Q: What does r2SCAN+rVV10 give for a Ni$_3$Si (111)/In (101) stack?
A: The ideal work of separation is 2.30 J/m^2, the shortest interatomic distance across the interface is 2.47 Å and the junction contact potential is 1.12 eV.

Q: What does DFT-PBEsol give for hexagonal La (lanthanum) (space group P6$_3$/m)?
A: The computed electronic band gap is 0.00 eV.
Experiment gives La (fcc, Fm-3m) a band gap of 0 eV (a metal, no gap).

Q: What does DFT (r2SCAN) give for tetragonal NiSn$_4$ (space group P4/mmm)?
A: The V$_{zz}$(Ni) is -0.93 ×10²¹ V/m², the EFG asymmetry (Ni) is 0.00, the magnitude of e²qQ/h at the Ni site is 3.66 MHz, the position of the highest-frequency peak in the nickel NQR spectrum is 1.83 MHz, the V$_{zz}$(Sn) is 7.15 ×10²¹ V/m² and the EFG asymmetry (Sn) is 0.57.

Q: What does DFT (r2SCAN) give for orthorhombic Ca$_2$Al$_2$O$_5$ (dicalcium aluminate) (space group Fmmm)?
A: The Ca phonon band center is 242 cm^-1, the Al phonon band center is 432 cm^-1 and the O phonon band center is 456 cm^-1.

Task: estimate the DFT (r2SCAN) result for cubic V$_6$AlGe (space group Pm$\bar{3}$).
Answer: optical reflectivity R at 450 nm 58 %, optical reflectivity R at 550 nm 60 %, optical reflectivity R at 633 nm 62 % and optical reflectivity R at 650 nm 62 %

Q: What does PET-MAD-S 1.6 (machine-learned potential) give for monoclinic Ta$_{10}$W (100) (space group C2/m) (film thickness 17.5 Å)?
A: The surface energy σ is 2.94 J/m^2.

Q: What does DFT (r2SCAN) give for cubic TiMn$_2$Fe (space group F$\bar{4}$3m)?
A: The Re ε$_r$ at 633 nm wavelength is -0.76 and the ε″(633 nm) is 30.

Task: estimate the hybrid DFT (HSE06) result for substitutional S on the C site complexed with substitutional S on the C site in 4H-silicon carbide (space group P6$_3$mc) (remark: S_C–S_C(+4) may not be converged).
Answer: total magnetization for charge state q = +4 0 μB

Task: estimate the DFT (r2SCAN) result for NiPt5Al2 (space group Pbam).
Answer: local magnetic moment on Ni 0.88 μB

Task: estimate the DFT (r2SCAN) result for hexagonal KYbO$_2$ (space group P6$_3$/mmc).
Answer: rate of change of the band gap with pressure 2.0 meV/GPa, computed change in band gap per unit volumetric strain -0.18 eV, computed direct-gap volume deformation potential a$_V$ -0.78 eV, slope of ln(magnetic moment) vs. ln(volume) 0.02 and hydrostatic bulk modulus 90.5 GPa

Q: What does DFT (r2SCAN) give for a neutral vacancy on the Ir sublattice in rhombohedral Ba$_7$Ir$_{12}$B$_{12}$ (space group R$\bar{3}$m) (Ir-rich environment, lattice site 18h, frac. coords 0.13 0.87 0.14)?
A: The formation enthalpy is 2.19 eV.

Q: What does DFT (r2SCAN) give for monoclinic Nb$_5$Si$_2$ (space group P2$_1$/m)?
A: The ΔE$_f$ is -0.56 eV/atom.